Computed values

Task: estimate the r²SCAN shifted to the HSE06 gap result for Lu<sub>2</sub>HgS<sub>4</sub> (#227).
Answer: zero-frequency electronic refractive index 2.54, high-frequency dielectric constant 6.47, index of refraction n for 589 nm light 2.64, direct absorption onset at α = 1 μm⁻¹ 1.25 eV, calculated energy difference ΔE (absorption onset minus band gap) 0.03 eV and direct absorption onset at α = 10 μm⁻¹ 3.29 eV

Q: What does r²SCAN+rVV10 shifted to the HSE06 gap give for Rb<sub>2</sub>Pa<sub>2</sub>S<sub>5</sub> (#64)?
A: The zero-frequency electronic refractive index is 3.30, the high-frequency dielectric constant is 10.9, the index of refraction n for 589 nm light is 2.24, the zero-frequency electronic birefringence Δn(0) is 1.355, the optical birefringence at 589 nm is 0.334 and the direct absorption onset at α = 1 μm⁻¹ is 0.77 eV.

Q: What does r²SCAN shifted to the HSE06 gap give for ScTaCo<sub>2</sub>Bi<sub>2</sub> (#31)?
A: The zero-frequency electronic refractive index is 4.29, the high-frequency dielectric constant is 18.4, the index of refraction n for 589 nm light is 5.91, the zero-frequency electronic birefringence Δn(0) is 0.037, the optical birefringence at 589 nm is 0.393 and the direct absorption onset at α = 1 μm⁻¹ is 1.60 eV.

Task: estimate the r²SCAN+rVV10 shifted to the HSE06 gap result for Np3O8F2 (P-1).
Answer: zero-frequency electronic refractive index 1.97, high-frequency dielectric constant 3.88, index of refraction n for 589 nm light 2.02, zero-frequency electronic birefringence Δn(0) 0.408, optical birefringence at 589 nm 0.461 and Abbe number (ν<sub>d</sub>) 24

Q: What does r²SCAN+rVV10 shifted to the HSE06 gap give for SrCuScTe3 (P21/m)?
A: The zero-frequency electronic refractive index is 2.96, the high-frequency dielectric constant is 8.73, the index of refraction n for 589 nm light is 3.75, the zero-frequency electronic birefringence Δn(0) is 0.225, the optical birefringence at 589 nm is 0.977 and the direct absorption onset at α = 1 μm⁻¹ is 1.40 eV.

Task: estimate the r²SCAN+rVV10 shifted to the HSE06 gap result for C<sub>16</sub>H<sub>14</sub>MnN<sub>8</sub> (#14).
Answer: zero-frequency electronic refractive index 1.70, high-frequency dielectric constant 2.90, index of refraction n for 589 nm light 1.73, zero-frequency electronic birefringence Δn(0) 0.174, optical birefringence at 589 nm 0.186 and Abbe number (ν<sub>d</sub>) 34

Task: estimate the r²SCAN+rVV10 shifted to the HSE06 gap result for CsCuUSe3 (Cmcm).
Answer: zero-frequency electronic refractive index 2.40, high-frequency dielectric constant 5.74, index of refraction n for 589 nm light 2.64, zero-frequency electronic birefringence Δn(0) 0.330, optical birefringence at 589 nm 0.600 and direct absorption onset at α = 1 μm⁻¹ 2.34 eV

Q: What does r²SCAN+rVV10 shifted to the HSE06 gap give for Tl<sub>3</sub>Y<sub>2</sub>BiS<sub>6</sub> (#12)?
A: The zero-frequency electronic refractive index is 2.85, the high-frequency dielectric constant is 8.14, the index of refraction n for 589 nm light is 3.21, the zero-frequency electronic birefringence Δn(0) is 0.058, the optical birefringence at 589 nm is 0.076 and the direct absorption onset at α = 1 μm⁻¹ is 2.44 eV.

Task: estimate the r²SCAN shifted to the HSE06 gap result for Ga(IO<sub>3</sub>)<sub>3</sub> (#173).
Answer: zero-frequency electronic refractive index 2.00, high-frequency dielectric constant 4.00, index of refraction n for 589 nm light 2.05, zero-frequency electronic birefringence Δn(0) 0.140, optical birefringence at 589 nm 0.154 and Abbe number (ν<sub>d</sub>) 27

Task: estimate the r²SCAN+rVV10 shifted to the HSE06 gap result for PSI (#19).
Answer: zero-frequency electronic refractive index 2.49, high-frequency dielectric constant 6.21, index of refraction n for 589 nm light 2.70, zero-frequency electronic birefringence Δn(0) 0.493, optical birefringence at 589 nm 0.658 and Abbe number (ν<sub>d</sub>) 8.2

Task: estimate the r²SCAN+rVV10 shifted to the HSE06 gap result for Cs<sub>3</sub>LaI<sub>6</sub> (#84).
Answer: zero-frequency electronic refractive index 1.90, high-frequency dielectric constant 3.60, index of refraction n for 589 nm light 1.96, zero-frequency electronic birefringence Δn(0) 0.012, optical birefringence at 589 nm 0.013 and Abbe number (ν<sub>d</sub>) 20

Q: What does r²SCAN shifted to the HSE06 gap give for Li4SrCaSi2O8 (Pbcm)?
A: The zero-frequency electronic refractive index is 1.66, the high-frequency dielectric constant is 2.74, the index of refraction n for 589 nm light is 1.67, the zero-frequency electronic birefringence Δn(0) is 0.002, the optical birefringence at 589 nm is 0.002 and the Abbe number (ν<sub>d</sub>) is 67.

Task: estimate the r²SCAN shifted to the HSE06 gap result for CmO(OH) (P21/m).
Answer: zero-frequency electronic refractive index 1.96, high-frequency dielectric constant 3.84, index of refraction n for 589 nm light 2.00, zero-frequency electronic birefringence Δn(0) 0.050, optical birefringence at 589 nm 0.056 and Abbe number (ν<sub>d</sub>) 38

Q: What does r²SCAN+rVV10 shifted to the HSE06 gap give for Au4BrCl3 (Cmm2)?
A: The zero-frequency electronic refractive index is 2.33, the high-frequency dielectric constant is 5.42, the index of refraction n for 589 nm light is 2.46, the zero-frequency electronic birefringence Δn(0) is 0.150, the optical birefringence at 589 nm is 0.216 and the Abbe number (ν<sub>d</sub>) is 13.

Task: estimate the r²SCAN+rVV10 shifted to the HSE06 gap result for Pb<sub>2</sub>EuI<sub>6</sub> (#166).
Answer: zero-frequency electronic refractive index 2.15, high-frequency dielectric constant 4.60, index of refraction n for 589 nm light 2.24, zero-frequency electronic birefringence Δn(0) 0.050, optical birefringence at 589 nm 0.069 and direct absorption onset at α = 1 μm⁻¹ 2.79 eV

Task: estimate the r²SCAN shifted to the HSE06 gap result for TlSmW2O8 (C2/c).
Answer: zero-frequency electronic refractive index 2.21, high-frequency dielectric constant 4.89, index of refraction n for 589 nm light 2.28, zero-frequency electronic birefringence Δn(0) 0.063, optical birefringence at 589 nm 0.068 and Abbe number (ν<sub>d</sub>) 25